## 4H-CSi (P63mc), defect pair of Cl substituting for C and a H interstitial defect
HSE06 results
total magnetic moment in charge state +2: 0 Bohr magnetons
total magnetic moment in charge state +1: 1 Bohr magnetons
total magnetic moment in charge state 0: 0 Bohr magnetons
total magnetic moment in charge state -1: 1 Bohr magnetons

## monoclinic HfO2, defect pair of Zr substituting for Hf and a F interstitial defect
HSE06 results
remark: Zr_Hf–F_i(+1) can rearrange into a lower defect; Zr_Hf–F_i can rearrange into a lower defect
total magnetic moment in charge state +1: 2 Bohr magnetons

## α-quartz GeO2, defect pair of Hf substituting for Ge and a Ge-site vacancy
HSE06 results
remark: the host may rearrange around Hf_Ge–v_Ge(+2); a lower state of Hf_Ge–v_Ge(+2) may be missing
total magnetic moment in charge state +2: 4 Bohr magnetons

## diamond-cubic Ge (Fd-3m), Ge vacancy
HSE06 results
total magnetic moment in charge state -3: 1 Bohr magnetons
total magnetic moment in charge state -4: 0 Bohr magnetons

## AlN, defect pair of Li substituting for Al and S substituting for N
HSE06 results
total magnetic moment in charge state +1: 2 Bohr magnetons
total magnetic moment in charge state 0: 1 Bohr magnetons
total magnetic moment in charge state -1: 0 Bohr magnetons

## monoclinic Ga2O3, defect pair of F substituting for O and Sn substituting for Ga
HSE06 results
total magnetic moment in charge state +2: 0 Bohr magnetons
total magnetic moment in charge state 0: 0 Bohr magnetons

## h-BN, defect pair of a B-on-N antisite defect and C substituting for N
HSE06 results
total magnetic moment in charge state +1: 0 Bohr magnetons
total magnetic moment in charge state 0: 1 Bohr magnetons
total magnetic moment in charge state -1: 0 Bohr magnetons
total magnetic moment in charge state -2: 1 Bohr magnetons

## rhombohedral LaAlO3 (R-3c), Hf on Al's site next to a vacancy of La
HSE06 results
remark: the host may rearrange around Hf_Al–v_La(0); another spin is within 0.1 eV
total magnetic moment in charge state 0: 0 Bohr magnetons

## beta-N4Si3, defect pair of Ge substituting for Si and P substituting for Si
HSE06 results
remark: Ge_Si–P_Si(-5) has rearranged away from the named sites; some electrons of Ge_Si–P_Si(-5) may be the host's own; Ge_Si–P_Si(-5) may not be converged
total magnetic moment in charge state -5: 0 Bohr magnetons

## monoclinic ZrO2 (P21/c), F on O's site next to N on O's site
HSE06 results
remark: F_O–N_O(+6) may not be converged
total magnetic moment in charge state +6: 0 Bohr magnetons

## low quartz (O2Si), defect pair of an O-site vacancy and an O-site vacancy
HSE06 results
remark: v_O–v_O(+4) may not be converged
total magnetic moment in charge state +4: 0 Bohr magnetons